Simulation summary

[r2SCAN] Ba2Sc2O5 (Ima2) (remark: signs depend on the cell's orientation): r33 Pockels coefficient = -2.73 pm/V, r13 Pockels coefficient = 2.23 pm/V, r51 Pockels coefficient = 1.87 pm/V, r42 Pockels coefficient = 0.96 pm/V, r23 Pockels coefficient = 0.82 pm/V
[r2SCAN] Ca2Si5N8 (No. 9) (remark: signs depend on the cell's orientation): r13 Pockels coefficient = -0.58 pm/V, r23 Pockels coefficient = -0.46 pm/V, r33 Pockels coefficient = -0.41 pm/V, r42 Pockels coefficient = -0.23 pm/V, r62 Pockels coefficient = 0.18 pm/V, r11 Pockels coefficient = -0.16 pm/V
[r2SCAN] ZnO (No. 186) (remark: signs depend on the cell's orientation): r33 Pockels coefficient = 4.28 pm/V, r13 Pockels coefficient = -2.13 pm/V, r51 Pockels coefficient = -2.01 pm/V
[r2SCAN] Ti3O3N2 (No. 8) (remark: signs depend on the cell's orientation): r51 Pockels coefficient = 1.96 pm/V, r13 Pockels coefficient = 1.04 pm/V, r21 Pockels coefficient = 0.91 pm/V, r11 Pockels coefficient = -0.09 pm/V
[r2SCAN] Na6Pb3P4S16 (No. 160) (remark: signs depend on the cell's orientation): r33 Pockels coefficient = 9.18 pm/V, r22 Pockels coefficient = 5.88 pm/V, r13 Pockels coefficient = 4.04 pm/V, r51 Pockels coefficient = 2.89 pm/V
[r2SCAN] Li3AlSiO5 (No. 33) (remark: signs depend on the cell's orientation): r33 Pockels coefficient = 1.98 pm/V, r42 Pockels coefficient = -0.63 pm/V, r23 Pockels coefficient = -0.56 pm/V, r51 Pockels coefficient = -0.48 pm/V, r13 Pockels coefficient = -0.42 pm/V